Calculated properties

compound & symmetry & case & theory & margin of the class by G0W0 [eV] & inversion energy by G0W0 (negative if inverted) [eV] \\
\hline
pyrite-type RuTe$_2$ & - & start: HSE06 & G0W0@HSE06 with spin-orbit coupling & 0.58 & 0.58 \\
rhombohedral NaBi$_2$InSe$_4$ & R$\bar{3}$m, no. 166 & start: HSE06 & G0W0@HSE06 with spin-orbit coupling & 0.33 & 0.33 \\